alpha-Bi₂Te₃ was studied in SCAN+rVV10, where its volume of the unit cell (hexagonal axes) equals 513.5 Å³ and its number of formula units Z equals 3.

trigonal WTiSe₃Te (P3m1) was studied in HSE06+D3(BJ), where its unit cell volume (12 atoms) equals 246.4 Å³.

Within DFT-r2SCAN, orthorhombic Y-Ni-Sn compound YNi₄Sn (Cmmm) is found to have a conventional cell volume of 179.9 Å³ and a number of formula units Z of 2.

Within PET-OMat-S+D3(BJ) (machine-learned potential), trigonal Se (P3₂21) (remark: doubtful: it relaxed to a cell whose proportions differ from the given one's by over 8%) is found to have a volume of the unit cell of 247.2 Å³ and a number of atoms in the cell of 9.

Within MS2, rhombohedral Sb (R-3m) is found to have a volume of the conventional unit cell (hexagonal axes) of 179.6 Å³ and a number of atoms in the cell of 6.

MnP-type NiSi was studied in DFT-PBEsol, where its unit cell volume equals 94.47 Å³ and its number of formula units Z equals 4.

cubic Rh-Sn compound Rh₇Sn (Fm3̄m) was studied in DFT-HSE06, where its volume of the conventional unit cell (32 atoms) equals 453.1 Å³ and its volume per atom equals 14.16 Å³.

Within r²SCAN-L, CrB-type NiB is found to have a cell volume of 64.40 Å³ and a number of atoms in the cell of 8.

tetragonal Tl₂GeBrCl₃ (I4mm) was studied in r²SCAN+rVV10, where its volume of the conventional unit cell (Z = 2) equals 423.8 Å³.

orthorhombic silver zinc indium telluride AgZnInTe₃ (C222) was studied in DFT-r2SCAN, where its unit cell volume equals 771.4 Å³ and its number of formula units Z equals 4.

monoclinic La₄BiSbSe₂ (P2/m) was studied in SevenNet-l3i5 (machine-learned potential), where its unit cell volume equals 257.2 Å³ and its number of atoms in the cell equals 8.

Within GFN1-xTB (tight binding), Al7As6Sb (I-4m2) is found to have a volume of the unit cell (Z = 2) of 621.5 Å³.